MgZnO2 [R-3m, No. 166] ((0001) biaxial strain, ε = +4.5%) was studied in r²SCAN+D3(BJ), where its strain energy Es equals 41.88 meV atom⁻¹ and its average in-plane stress (tensile positive) equals 15.15 GPa. Within HSE06, Au2ICl [I41md, No. 109] is found to have a calculated bandgap of 2.68 eV. Within PW91, NbIr [Pmma] is found to have a D(E) averaged from about 0.2 eV below to about 0.2 eV above EF of 0.966 states/eV per atom and a mean carrier speed at the Fermi energy of 4.250 10⁵ m/s. Within r2SCAN, AgF3 (silver(III) fluoride) [C2/c, No. 15] is found to have a density of 4.73 g/cm^3 and an E_coh of 2.52 eV atom⁻¹. HfNb2C [P63/mmc, No. 194] was studied in PET-OMat-S (machine-learned potential), where its volume equals 16.3 Å³ per atom. Within r2SCAN, TeS [P3221, No. 154] is found to have an electronic part of the relative permittivity (εel) of 10.33. Li4Ni5O10 [C2/m] was studied in r²SCAN+U, where its density equals 4.78 g/cm^3 and its signed distance to the hull of all other phases (positive above) equals 40 meV atom⁻¹. CaPdIn [P-62m, No. 189] was studied in r²SCAN, from the optical spectrum, where its plasma frequency of the Drude term equals 4.55 eV.